DFT results

Within r2SCAN with spin–orbit coupling, holes in Y(SeO3)F [P21/m] is found to have a Seebeck coefficient at 600 K (doping 1e+18 per cm³) of 753 μV/K, a Seebeck coefficient at 600 K (doping 1e+19 per cm³) of 555 μV/K, a Seebeck coefficient at 600 K (doping 1e+20 per cm³) of 357 μV/K and a Seebeck coefficient at 600 K (doping 1e+21 per cm³) of 166 μV/K. A $\mathrm{Cl_{O}}$ center (site 2 of 3) in Ir$_3$Ba$_2$O$_8$ [No. 12] (1 of 16 replaced) was studied in DFT-PBEsol (remark: doubtful: the average over energy may be far from the value at the Fermi level itself, and can even change the other way), where its density of states within about 0.4 eV of the Fermi level equals 0.410 states/eV per atom. ordered Al$_{0.8}$Ga$_{0.2}$N [No. 82] was studied in DFT-r2SCAN, where its volume equals 10.6 Å³ per atom. Within HSE12s, Si$_3$C [No. 164] (uniaxial strain ε = +2% along [11$\bar{2}$0]) is found to have a density of states within about 0.2 eV of the Fermi level of 0.113 states/eV per atom, an energy relative to the unstrained cell of 3.065 meV/atom and a uniaxial stress, positive in tension of 3.553 GPa. Within DFT-r2SCAN, a $\mathrm{Bi_{Si}}$ center in ditantalum silicide [No. 140] (1 of 8 replaced) is found to have a substitution energy of 5.11 eV. Within PET-OMat-S (machine-learned potential), In$_3$Al$_5$Cu$_4$Co$_2$ [No. 5] is found to have a volume of 15.6 Å³ per atom. Within HSE06 with spin–orbit coupling, electrons in Ba2Si3O8 [P21] is found to have a Seebeck coefficient at 900 K (doping 1e+18 per cm³) of -534 μV/K, a Seebeck coefficient at 900 K (doping 1e+19 per cm³) of -337 μV/K and a Seebeck coefficient at 900 K (doping 1e+20 per cm³) of -150 μV/K. Y2InSbO7 [Imma] was studied in DFT-r2SCAN (remark: without LO-TO splitting), where its highest zone-center phonon equals 806 cm⁻¹. Within mBEEF, tantalum diarsenide [No. 129] is found to have a volume of 17.1 Å³ per atom. CrWNb$_2$ [No. 123] was studied in DFT-r2SCAN, where its electrons per atom (filled shells, Nb 4d) equals 4.2, its band centre from the Fermi level (filled shells, Nb 4d) equals -2.18 eV, its electrons per atom (filled shells, W 5d) equals 5.0, its band centre from the Fermi level (filled shells, W 5d) equals -2.15 eV, its electrons per atom (filled shells, Cr 3d) equals 5.1 and its band centre from the Fermi level (filled shells, Cr 3d) equals -1.58 eV. NbK$_5$O$_5$ [No. 15] was studied in DFT-r2SCAN, where its field gradient Vzz (Nb) equals -9.57 ×10²¹ V/m², its field gradient's asymmetry (Nb) equals 0.08, its quadrupole coupling size (Nb) equals 74.1 MHz and its highest NQR line (Nb) equals 12.3 MHz. Within DFT-r2SCAN, Y$_3$MgN [No. 221] is found to have a volume of 23.2 Å³ per atom.